DFT results

When CrMn3Ge [Cm] is calculated with r2SCAN, the 4p-projected electron count per Ge site in the occupied bands is 3.5 and the mean energy of the filled germanium 4p states measured from the Fermi level is -4.01 eV.
We ran r²SCAN+U on double perovskite NiMnIn2O6 and found that its bulk modulus K is 194 GPa.
When Er3Si5 on GaSb(001) is calculated with r²SCAN with HSE06 band edges (remark: this method failed a lab check: a barrier's change between two contacts on one III–V crystal; this method failed a lab check: a barrier's change between two nitrides or other such compounds on Si or Ge; 4f levels left out), the electron barrier height is 0.133 eV and the hole barrier height is 0.404 eV.
We ran r2SCAN on Hf3CoBi [P21/m] and found that its plasma frequency is 2.54 eV, its root mean square (RMS) electron velocity on the Fermi surface is 2.85 ×10⁵ m/s, its ρλ is 22.5 ×10⁻¹⁶ Ω m², its min. plasma freq. is 1.83 eV, its largest principal value of ωp is 3.17 eV and its product of resistivity and electron mean free path along the most favourable axis is 14.3 ×10⁻¹⁶ Ω m².
When Ca3LaTl4 [R-3m, No. 166] is calculated with r2SCAN, the mean Bader charge on calcium atoms is 1.34 e, the mean Bader charge on lanthanum atoms is 1.31 e and the mean Bader charge on thallium atoms is -1.33 e.
We ran ensemble Monte Carlo (on r²SCAN's valleys corrected by HSE06, with an input set by hand) on K2Sn2O3 [I213] (bands: hse06, direction: fastest, kelvin: 300, field: 300, length: 50, deformation: 0.5) (remark: with an input chosen by hand, with couplings borrowed from higher states, still rising where the simulation ends) and found that its peak electron drift velocity is 1.03 10⁷ cm/s.
We ran r2SCAN on Mg2Ti2Au2AgZn [P-4m2] and found that its ρ_calc is 8.794 g/cm3, its average nearest-neighbor distance is 2.780 Å, its unit-cell edge length a is 4.562 Å, its cell parameter along the c axis is 6.456 Å and its mean Ti-site bond distance (CN = 8) is 2.794 Å.
We ran r²SCAN+rVV10 on amorphous Sb48Ga8Te44 (remark: a learned potential made the glass) and found that its specific heat capacity in the harmonic approximation at 500 K is 0.206 J/g·K and its specific heat capacity in the harmonic approximation at 600 K is 0.206 J/g·K.
When LaAgGa3 [I4mm, No. 107] is calculated with r2SCAN, the Bader volume averaged over La sites is 23.3 Å3, the Bader volume averaged over Ag sites is 22.5 Å3 and the Bader volume averaged over Ga sites is 19.2 Å3.
We ran the Bethe-Salpeter equation (on r²SCAN's bands) on Dy2MgTiO6 [P21/c] (gap: G0W0) and found that its BSE binding energy of the lowest singlet exciton is 1.049 eV, its splitting between the lowest singlet and the first non-dark singlet is 0.000 meV and its exciton singlet–triplet splitting is 192.4 meV.
We ran r²SCAN+rVV10 with HSE06 band edges on cadmium on the boron site in hexagonal BN (remark: further charges may be stable) and found that its ZPL energy for electron capture by the 0 charge state is 2.49 eV, its reorganization energy for electron capture by the q = 0 defect is 0.42 eV, its average phonon energy for electron capture in charge state 0 is 136 meV, its classical electron capture barrier for charge state 0 is 2.53 eV, its vertical emission energy for radiative electron capture by the 0 state is 2.07 eV and its luminescence band width at 300 K for capture of an electron by the defect with charge 0 is 0.57 eV.
We ran HSE06 on the (100) facet of MgCd2O3 [Cmc2_1, No. 36] (t_film = 5.3 Å) and found that its calculated lowest direct band-gap energy E_dir is 2.719 eV.
We ran r2SCAN on Sc8Ru2In [Imm2, No. 44] and found that its magnitude of e²qQ/h at the In site is 83.7 MHz and its highest In NQR frequency is 13.2 MHz.
We ran r2SCAN on TiFeRhPt [I-4m2, No. 119] and found that its magnetic moment is 0.76 μ_B/atom.
When Ru5Mo3 [P4/mmm, No. 123] is calculated with HSE06, the calculated bandgap energy is 0.00 eV.
We ran r²SCAN+rVV10 on Ti2Ni4P3 [P-3m1, No. 164] (remark: the magnetic order is undecided) and found that its largest local moment is 0.43 Bohr magnetons, its magnetisation μ0M is 0.16 T, its absolute value of the spin polarization at EF is 16 % and its FM stabilisation energy against the most favourable competing order is 4 meV per magnetic atom.